1. ZnBeSe₂ (space group #156): r2SCAN vibrational entropy at 50 K 11.6 J/(mol K), vibrational entropy at 100 K 37.2 J/(mol K), vibrational entropy at 200 K 82.4 J/(mol K), vibrational entropy at 298 K 115.6 J/(mol K), vibrational entropy at 600 K 180.8 J/(mol K), vibrational entropy at 1000 K 230.8 J/(mol K)
2. NiMn₅N₅ (space group #123): r²SCAN, harmonic, at constant volume Cv (r2SCAN, harmonic, T = 298 K) 222 J/(mol K)
3. CaFeN₃ (space group #51): r2SCAN hull distance 88 meV atom⁻¹, E_coh per atom 4.67 eV atom⁻¹, Fermi-level density of states 0.20 per eV per atom, bare Sommerfeld coefficient 2.30 mJ/(mol K²), theoretical density 3.33 g/cc
4. Li₂SrZn₂Ge₂ (space group #166): r2SCAN hull distance 0.0 meV atom⁻¹, E_coh per atom 2.74 eV atom⁻¹, Fermi-level density of states 0.20 per eV per atom, bare Sommerfeld coefficient 3.22 mJ/(mol K²), theoretical density 4.62 g/cc